Calculated properties

intermetallic La2Pd2In (No. 127)
functional: r2SCAN
volumetric mass density: 8.09 g/cm3
cohesive energy: 4.59 eV per atom
total density of states (TDOS) at EF: 0.62 per eV per atom

CsKSiF6 (F-43m)
functional: PBE
volumetric mass density: 2.99 g/cm3
energy relative to the most stable decomposition products: 37 meV per atom
cohesive energy: 4.57 eV per atom

chromium molybdenum oxide CrMoO4 (No. 65)
functional: r2SCAN+U
volumetric mass density: 5.54 g/cm3
energy relative to the most stable decomposition products: -13 meV per atom

Bi2ScS4Br (C2/m)
functional: vdW-DF-cx
volumetric mass density: 6.01 g/cm3
energy relative to the most stable decomposition products: 0 meV per atom

LuRh3Tl2 (P-3m1)
functional: r2SCAN
volumetric mass density: 13.96 g/cm3
cohesive energy: 4.53 eV per atom
total density of states (TDOS) at EF: 0.40 per eV per atom

barium iridium arsenide BaIr2As2 (No. 139)
functional: PBE
volumetric mass density: 10.23 g/cm3
energy relative to the most stable decomposition products: -31 meV per atom
cohesive energy: 5.14 eV per atom
total density of states (TDOS) at EF: 0.58 per eV per atom

Sr2ThSn2As4 (P-3m1)
functional: r2SCAN+rVV10
volumetric mass density: 6.16 g/cm3
cohesive energy: 4.35 eV per atom

intermetallic Y2HfOs6 (No. 166)
functional: PBE
volumetric mass density: 15.64 g/cm3
energy relative to the most stable decomposition products: 51 meV per atom
cohesive energy: 7.54 eV per atom
total density of states (TDOS) at EF: 0.87 per eV per atom